Computed values

crystal & space group & case & theory & remark & result \\
\hline
SrLa(BO$_3$)$_2$ & C2/c, no. 15 & - & hybrid DFT (HSE06) & - & calculated electronic band gap 0.0 eV \\
Ca4AuSnN2 & Amm2 & (110) surface, 7.1 Å film & v2-sregTM & - & D(E) averaged from about 0.2 eV below to about 0.2 eV above E$_F$ 0.463 states/eV per atom \\
ordered ZrSe$_{0.5}$S$_{1.5}$ & C2/m, no. 12 & zirconium self-interstitial (Zr$_\text{i}$), in the growth that favours it most & r²SCAN+rVV10 with HSE06 band edges & further charges may be stable & ΔH$_f$ (E$_F$ = E$_{VBM}$ + E$_g$/2) -1.41 eV \\
SrAgPtSi$_2$ (strontium silver platinum silicide) & I$\bar{4}$m2, no. 119 & - & hybrid DFT (HSE06) & - & frequency of the lowest Γ-point optical mode (negative values denote imaginary frequencies) 75.88 cm^-1 \\
InGa$_5$N$_6$ (indium gallium nitride) & Pmc2$_1$, no. 26 & temperature: 300, bands: hse06, carriers: holes, doping: 19 & AMSET (r²SCAN's bands fitted to HSE06's, with spin-orbit coupling) & - & AMSET hole drift mobility at T = 300 K 57 cm²/(V s); AMSET-calculated p-type mobility at 300 K along the axis with the second-highest mobility 60 cm²/(V s); fraction of hole scattering due to polar phonons in the pure crystal at 300 K 73 %; 1/τ$_{POP}$ (holes, pure crystal, 300 K) 15.2 per ps; μ$_p$ from AMSET at 300 K and 10¹⁹ holes/cm³ 27 cm²/(V s); AMSET electrical conductivity at 300 K for a hole concentration of 10¹⁹ cm⁻³ 43 S/cm \\
Ta$_3$Ru$_4$Zn intermetallic & P4/mmm, no. 123 & - & DFT (r2SCAN) & - & K$_0$ 260 GPa \\
CaYZn2Ga4 & Amm2 & on the lattice of CaYAu2Ga4 & DFT (r2SCAN) & - & D(E) averaged from about 0.2 eV below to about 0.2 eV above E$_F$ 0.326 states/eV per atom \\
Ru$_2$NiCu$_5$ intermetallic & C2/m, no. 12 & - & DFT (PBEsol) & - & mean atomic volume 12 Å³ per atom \\